Calculated properties

Q: What does MS-PBEl give for Ti3VCN (Imm2)?
A: The cell volume V (Z = 2) is 150.4 Å³.

Task: estimate the r²SCAN result for Y3ScRu8 (R3m).
Answer: cell volume V (hexagonal axes) 622.8 Å³ and number of formula units Z 3

Task: estimate the r2SCAN+rVV10 result for Bi2MnO3F3 (P2_1).
Answer: cell volume V (18 atoms) 239.9 Å³

Task: estimate the r²SCAN result for IrAu4Zn5 (P4mm).
Answer: cell volume V 151.9 Å³ and number of atoms in the cell 10

Q: What does AM05 give for cubic thallium cadmium sulfate?
A: The cell volume V (Z = 4) is 1154 Å³ and the volume per atom is 15.18 Å³.

Q: What does GGA-PBEsol give for PtAg7 (Fm-3m)?
A: The cell volume V is 521.5 Å³ and the number of formula units Z is 4.

Q: What does MACE-MPA-0 (machine-learned potential) give for Ti7Ge4 (R-3m)?
A: The cell volume V (hexagonal axes, Z = 3) is 532.7 Å³ and the volume per atom is 16.14 Å³.

Task: estimate the GGA-PBEsol result for V2Pd (P4/nmm).
Answer: cell volume V (Z = 2) 81.04 Å³ and volume per atom 13.51 Å³